First-principles data

[PBEsol+DMFT] Ru3Sc3BP2 (P-62m, #189), Cu_Ru, dopant: Cu, 11.1%: largest lasting moment of a d shell in the paramagnet = 0.230 μB, largest instantaneous moment of a d shell = 1.492 μB
[PBEsol+DMFT] ZnNi2Sc (P4/mmm, #123): largest lasting moment of a d shell in the paramagnet = 0.054 μB, largest instantaneous moment of a d shell = 0.965 μB, mass enhancement of the quasiparticles = 1.196
[PBEsol+DMFT] CoLaSb (I41md, #109): largest lasting moment of a d shell in the paramagnet = 0.571 μB, largest instantaneous moment of a d shell = 1.498 μB, mass enhancement of the quasiparticles = 1.728
[PBEsol+DMFT] CrCuTe2 (R-3m, #166): largest lasting moment of a d shell in the paramagnet = 3.311 μB, largest instantaneous moment of a d shell = 3.526 μB
[PBEsol+DMFT] LaNiO3 (Imma), -1.5% biaxial strain in the (001) plane: largest lasting moment of a d shell in the paramagnet = 0.530 μB, largest instantaneous moment of a d shell = 1.338 μB, mass enhancement of the quasiparticles = 2.582
[PBEsol+DMFT] ZrIrPdAl (F-43m), (110) surface, 6.7 Å film: largest lasting moment of a d shell in the paramagnet = 0.020 μB, largest instantaneous moment of a d shell = 0.782 μB, mass enhancement of the quasiparticles = 1.006
[PBEsol+DMFT] Ni2CoPtSi8 (R-3m, #166), pressure: 6 GPa: largest lasting moment of a d shell in the paramagnet = 0.000 μB, largest instantaneous moment of a d shell = 1.270 μB, mass enhancement of the quasiparticles = 1.017
[PBEsol+DMFT] La2CoIn (Cmcm): largest lasting moment of a d shell in the paramagnet = 0.095 μB, largest instantaneous moment of a d shell = 1.402 μB, mass enhancement of the quasiparticles = 1.079
[PBEsol+DMFT] CoIrRu (P3m1, #156), pressure: 8 GPa: largest lasting moment of a d shell in the paramagnet = 0.589 μB, largest instantaneous moment of a d shell = 1.578 μB, mass enhancement of the quasiparticles = 1.637
[PBEsol+DMFT] Ag6Ni2RhAu3 (Cmmm): largest lasting moment of a d shell in the paramagnet = 0.640 μB, largest instantaneous moment of a d shell = 1.151 μB
[PBEsol+DMFT] Pt3Ni5 (I-4m2, #119): largest lasting moment of a d shell in the paramagnet = 0.333 μB, largest instantaneous moment of a d shell = 1.060 μB, mass enhancement of the quasiparticles = 1.891
[PBEsol+DMFT] Fe2Si (P-3m1), Cd substituting for Si, 1 in 12: largest lasting moment of a d shell in the paramagnet = 2.277 μB, largest instantaneous moment of a d shell = 2.558 μB
[PBEsol+DMFT] MoRu2VN4 (P-3m1, #164): largest lasting moment of a d shell in the paramagnet = 0.369 μB, largest instantaneous moment of a d shell = 1.713 μB, mass enhancement of the quasiparticles = 1.284
[PBEsol+DMFT] In2CuCo (P4/mmm, #123): largest lasting moment of a d shell in the paramagnet = 0.485 μB, largest instantaneous moment of a d shell = 1.410 μB
[PBEsol+DMFT] CV2 (P-3m1, #164), Ge_C, 1 in every 9 substituted: largest lasting moment of a d shell in the paramagnet = 0.137 μB, largest instantaneous moment of a d shell = 1.798 μB